First-principles data

With r2SCAN+rVV10, we obtain for La4YAs5 (No. 87) a wavelength (dip in reflectance) of 500 nm and a reflectance (dip in reflectance) of 31 %. With r2SCAN+U shifted to the HSE06 gap, we obtain for Cu5Mn2O2(PO4)4 (No. 5) a refractive index at 589 nm (at 7° from a) of 1.96, a refractive index at 589 nm (along b) of 2.00 and a refractive index at 589 nm (nearly perpendicular to the ab plane) of 2.16.